Simulation summary

DFT (r2SCAN) gives Be3Ba3As2PH3 [R3] a unit cell volume (hexagonal axes) of 653.3 Å³, a number of atoms in the cell of 36 and a volume per atom of 18.15 Å³. DFT (PBEsol) predicts that SrAgAl2Si [Imm2] has a unit cell volume (10 atoms) of 202.3 Å³ and a volume per atom of 20.23 Å³. SCAN gives InCuNi2 [P4/mmm] a unit cell volume (4 atoms) of 50.85 Å³. DFT-LDA gives B2 TiNi [Pm-3m] a unit cell volume of 25.34 Å³ and a number of formula units Z of 1.